Formula & Symmetry & Case & Functional & Result \\
\hline
HfRhPtAu & Pmmm & - & r²SCAN & frequency of the lowest Γ-point optical mode (negative values denote imaginary frequencies) 97.12 cm^-1 \\
Cr3Ga & Fm-3m & - & MACE-MPA-0 (machine-learned potential) & frequency of the lowest Γ-point optical mode (negative values denote imaginary frequencies) 142.6 cm^-1 \\
AsCl2Br & P1 & at 6 GPa & PET-OMat-S+D3(BJ) (machine-learned potential) & frequency of the lowest Γ-point optical mode (negative values denote imaginary frequencies) 78.84 cm^-1 \\
GaAlSb2 & Pmm2 & - & DFT-LDA & frequency of the lowest Γ-point optical mode (negative values denote imaginary frequencies) 44.94 cm^-1 \\
ScTi2TaO8 & I-4m2 & - & GGA-PBEsol & frequency of the lowest Γ-point optical mode (negative values denote imaginary frequencies) 100.5 cm^-1; relative permittivity εr (electronic contribution, averaged over directions) 5.520; polarization-averaged long-wavelength refractive index 2.349; extraordinary minus ordinary refractive index 0.177 \\
Ni2VPO7 & Cm & - & GGA-PBEsol & frequency of the lowest Γ-point optical mode (negative values denote imaginary frequencies) 131.1 cm^-1 \\
trigonal barium silicide & P-3m1 & under biaxial strain of -1.5% in the (10-10) plane & SOGGA & frequency of the lowest Γ-point optical mode (negative values denote imaginary frequencies) 152.2 cm^-1 \\
SrPdH4 & Immm & +4.5% shear strain between [001] and [100] & r²SCAN & frequency of the lowest Γ-point optical mode (negative values denote imaginary frequencies) 105.6 cm^-1; relative permittivity εr (electronic contribution, averaged over directions) 4.928; polarization-averaged long-wavelength refractive index 2.220 \\
V5Co & Cmmm & - & GGA-PBEsol & frequency of the lowest Γ-point optical mode (negative values denote imaginary frequencies) 144.9 cm^-1 \\
ZrPd3Si2 & P6/mmm & - & r²SCAN & frequency of the lowest Γ-point optical mode (negative values denote imaginary frequencies) -44.71 cm^-1 \\
SiHF3 (trifluorosilane) & Cmc21 & - & SevenNet-0+D3(BJ) (machine-learned potential) & frequency of the lowest Γ-point optical mode (negative values denote imaginary frequencies) 26.33 cm^-1 \\
ZrSe2O6 & P-3m1 & - & MACE-MPA-0+D3(BJ) (machine-learned potential) & frequency of the lowest Γ-point optical mode (negative values denote imaginary frequencies) -91.64 cm^-1 \\
SrPdP & I41md & ε_[100] = -1%, uniaxial & GGA-PBEsol & frequency of the lowest Γ-point optical mode (negative values denote imaginary frequencies) 103.2 cm^-1 \\
YNi2Al & P4/mmm & - & PET-OMat-S (machine-learned potential) & frequency of the lowest Γ-point optical mode (negative values denote imaginary frequencies) 120.8 cm^-1 \\
Co4HfNbSi4 & Cmmm & +2.4% axial strain along [100] at fixed cross-section & MACE-MPA-0 (machine-learned potential) & frequency of the lowest Γ-point optical mode (negative values denote imaginary frequencies) 61.23 cm^-1 \\
PbZn3Te4 & P-43m & - & MACE-MPA-0 (machine-learned potential) & frequency of the lowest Γ-point optical mode (negative values denote imaginary frequencies) 14.66 cm^-1 \\